DFT results

We ran DFT (r2SCAN) on Ba$_{5}$Si (#12) and found that its elastic constant C$_{46}$ is -2.4 GPa.

When ErPdAl (Pnma) is calculated with DFT (r2SCAN), the elastic constant C$_{11}$ is 149 GPa, the elastic constant C$_{12}$ is 75.8 GPa, the elastic constant C$_{13}$ is 86.7 GPa, the elastic constant C$_{22}$ is 171 GPa, the elastic constant C$_{23}$ is 90.6 GPa and the elastic constant C$_{33}$ is 154 GPa.

When Y$_{4}$Co$_{2}$Ga$_{5}$ (#10) is calculated with DFT (r2SCAN), the elastic constant C$_{44}$ is 47.3 GPa, the elastic constant C$_{55}$ is 32.3 GPa, the elastic constant C$_{66}$ is 48.5 GPa, the elastic constant C$_{15}$ is -0.1 GPa, the elastic constant C$_{25}$ is -0.6 GPa and the elastic constant C$_{35}$ is 3.3 GPa.

When Cs8Fe2O7 (P21/c) is calculated with r2SCAN+U, the elastic constant C$_{11}$ is 41.4 GPa, the elastic constant C$_{12}$ is 19.8 GPa, the elastic constant C$_{13}$ is 26.7 GPa, the elastic constant C$_{22}$ is 56.1 GPa, the elastic constant C$_{23}$ is 24.1 GPa and the elastic constant C$_{33}$ is 51.0 GPa.

We ran DFT (r2SCAN) on Ca$_{2}$Ag$_{2}$In$_{3}$ (#12) and found that its elastic constant C$_{46}$ is 1.6 GPa.

When C$_{20}$H$_{22}$Br$_{2}$N$_{2}$O$_{2}$ (#2) is calculated with r2SCAN+rVV10, the elastic constant C$_{45}$ is -4.1 GPa, the elastic constant C$_{46}$ is 2.2 GPa and the elastic constant C$_{56}$ is -1.5 GPa.

When SnSO$_{4}$ (#2) is calculated with r2SCAN+rVV10, the elastic constant C$_{45}$ is 3.7 GPa, the elastic constant C$_{46}$ is 4.5 GPa and the elastic constant C$_{56}$ is 6.5 GPa.

When AgBi$_{2}$RuO$_{8}$ (#65) is calculated with DFT (r2SCAN), the elastic constant C$_{44}$ is 26.1 GPa, the elastic constant C$_{55}$ is 55.5 GPa and the elastic constant C$_{66}$ is 27.1 GPa.

When CuAu$_{5}$ (#123) is calculated with DFT (r2SCAN), the elastic constant C$_{11}$ is 174 GPa, the elastic constant C$_{12}$ is 143 GPa, the elastic constant C$_{13}$ is 150 GPa, the elastic constant C$_{33}$ is 162 GPa, the elastic constant C$_{44}$ is 34.7 GPa and the elastic constant C$_{66}$ is 23.8 GPa.

We ran r2SCAN+rVV10 on NbH$_{10}$C$_{4}$OS$_{2}$Cl$_{3}$ (#1) and found that its elastic constant C$_{45}$ is -0.3 GPa, its elastic constant C$_{46}$ is 0.5 GPa and its elastic constant C$_{56}$ is -0.4 GPa.

When Mg$_{2}$RhGe (#194) is calculated with DFT (r2SCAN), the elastic constant C$_{11}$ is 211 GPa, the elastic constant C$_{12}$ is 103 GPa, the elastic constant C$_{13}$ is 42.9 GPa, the elastic constant C$_{33}$ is 123 GPa and the elastic constant C$_{44}$ is 58.6 GPa.

We ran DFT (r2SCAN) on La$_{3}$Zn$_{8}$In$_{3}$ (#71) and found that its elastic constant C$_{11}$ is 130 GPa, its elastic constant C$_{12}$ is 55.3 GPa, its elastic constant C$_{13}$ is 27.1 GPa, its elastic constant C$_{22}$ is 87.4 GPa, its elastic constant C$_{23}$ is 51.7 GPa and its elastic constant C$_{33}$ is 124 GPa.